Calculated properties

Within hybrid DFT (HSE06), barium diselenide in C2/c is found to have a calculated Eg^dir of 1.72 eV and a calculated Eg (with SOC) of 1.60 eV. Within hybrid DFT (HSE06), PbCeV₂O₈ in I4̄m2 is found to have a calculated Eg^dir of 1.75 eV, a calculated Eg (with SOC) of 1.52 eV and a calculated direct gap Eg,dir with spin-orbit coupling included of 1.56 eV. Within hybrid DFT (HSE06), RbSb2S4 in P-1 is found to have a calculated Eg^dir of 2.33 eV, a calculated Eg (with SOC) of 1.87 eV and a calculated direct gap Eg,dir with spin-orbit coupling included of 2.31 eV. Within r2SCANh, Na₂CoAlO₄ in P2/m is found to have a calculated Eg^dir of 3.43 eV, a volumetric mass density of 4.40 g cm⁻³ and a signed distance to the hull of all other phases (positive above) of 11 meV atom⁻¹. Ba3TiSn2O9 in P-3m1 was studied in GW (G0W0 from r2SCAN), where its calculated Eg^dir equals 4.89 eV, its quasiparticle residue at the top of the valence band equals 0.75, its Z factor at the conduction band edge equals 0.79, its calculated Eg (with SOC) equals 4.68 eV and its calculated direct gap Eg,dir with spin-orbit coupling included equals 4.90 eV. Within DFT (r2SCAN), Pd₃SnO₈ in P2₁/c is found to have a calculated Eg^dir of 0.79 eV. Within DFT (r2SCAN), Cs₄KPu₃O₁₂ in Immm is found to have a calculated Eg^dir of 0.54 eV and a calculated Eg (with SOC) of 0.21 eV. Within hybrid DFT (HSE06), AgCd₂GaS₄ in I4̄2m is found to have a calculated Eg^dir of 2.09 eV, a calculated Eg (with SOC) of 2.09 eV, a volumetric mass density of 4.66 g cm⁻³ and a signed distance to the hull of all other phases (positive above) of 0 meV atom⁻¹. In experiments on AgCd2GaS4 (orthorhombic), the optical gap is 2.15 eV (300 K, n-type) and the density is 4.7557 g/cm³ (X-ray density from lattice parameters). In experiments on AgCd2GaS4 (orthorhombic, Pmn21), the optical gap is 2.15 eV (300 K). K7AsS2 in P63/mmc was studied in HSE06+D3, where its calculated Eg^dir equals 1.34 eV, its calculated Eg (with SOC) equals 1.05 eV, its volumetric mass density equals 2.07 g cm⁻³ and its signed distance to the hull of all other phases (positive above) equals 37 meV atom⁻¹. Within hybrid DFT (HSE06), BaMgTaN₃ in Cmcm is found to have a calculated Eg^dir of 2.84 eV, a calculated Eg (with SOC) of 2.62 eV and a calculated direct gap Eg,dir with spin-orbit coupling included of 2.82 eV. SrLaCuGaO₅ in Cm was studied in hybrid DFT (HSE06), where its calculated Eg^dir equals 3.70 eV. fluorosulphonic acid in P2₁2₁2₁ was studied in hybrid DFT (HSE06), where its calculated Eg^dir equals 8.40 eV and its calculated Eg (with SOC) equals 8.40 eV. Within hybrid DFT (HSE06), AgInGeS₄ in I4̄ is found to have a calculated Eg^dir of 2.63 eV. Within DFT (r2SCAN), YMgCrS₄ in Imma is found to have a calculated Eg^dir of 1.89 eV. Within hybrid DFT (HSE06), K₂LiIrH₆ in P3̄m1 is found to have a calculated Eg^dir of 4.69 eV and a calculated Eg (with SOC) of 4.30 eV. cubic double perovskite caesium silver antimony iodide was studied in hybrid DFT (HSE06), where its calculated Eg^dir equals 2.01 eV, its calculated Eg (with SOC) equals 0.77 eV and its calculated direct gap Eg,dir with spin-orbit coupling included equals 1.84 eV.